{"compound": "Nb2Ta3W", "space_group": "P21/m", "method": "r2SCAN", "ΔH_f [eV atom⁻¹]": -0.02}
{"compound": "CdAs2", "space_group": "I4122", "method": "HSE06", "unit-cell edge length a [Å]": 8.062, "lattice constant c [Å]": 4.707, "ρ [g/cm³]": 5.694, "average distance from each atom to its closest neighbor [Å]": 2.532, "distance from arsenic to the closest atom in its first coordination shell [Å]": 2.434, "maximum distance from As to its first-shell neighbors [Å]": 2.727, "observed": "a = 7.954, c = 4.678 Å (tetragonal, 300 K), density 5.8 g/cm³ (directly measured)"}
{"compound": "Cl6Cs2LiSc", "space_group": "P-3m1", "method": "PBEsol", "remark": "without LO-TO splitting", "maximum zone-center phonon frequency (no LO-TO splitting) [cm^-1]": 402}
{"compound": "AlNb2", "space_group": "I4/mmm", "method": "PET-OMat-S (machine-learned potential)", "K_0 [GPa]": 148}
{"compound": "C11H16N2O2S", "space_group": "P-1", "method": "HSE06", "theoretical band gap E_g [eV]": 4.29}
{"compound": "ordered CuIn0.5Al0.5Se0.5S1.5", "space_group": "P1", "system": "holes", "method": "r²SCAN + SOC", "remark": "The undoped crystal's own electrons and holes change the coefficient by 10 μV/K or more up to 10¹⁸ per cm³ at 900 K, and the second set's often at heavier doping and lower temperature too. Those values hang on the gap, and on giving electrons and holes the same relaxation time. r2SCAN usually makes a gap too narrow. HSE06 gives these bands a gap of 1.87 eV", "maximum S²σ/τ at room temperature [×10¹⁰ W/(m K² s)]": 17, "maximum S²σ/τ at 600 K [×10¹⁰ W/(m K² s)]": 41, "maximum S²σ/τ at 900 K [×10¹⁰ W/(m K² s)]": 54}
{"compound": "Ca5Pd3", "space_group": "I4/mcm", "method": "r2SCAN", "worst-axis ρ_0λ [×10⁻¹⁶ Ω m²]": 37.3}
{"compound": "LaAuZnGe2", "space_group": "I-4m2", "method": "r2SCAN", "interband part of Im ε(ω) at a photon energy of 3 eV": 18, "interband part of Im ε(ω) at a photon energy of 5 eV": 7.9}